{"formula": "Be1 S2 Zn1", "sg": "I-42d, no. 122", "case": "bands: hse06, direction: fastest, kelvin: 300, field: 100, length: 50", "xc": "ensemble Monte Carlo (on r²SCAN's valleys corrected by HSE06)", "μe along the field (Monte Carlo) [cm2/V·s]": 220}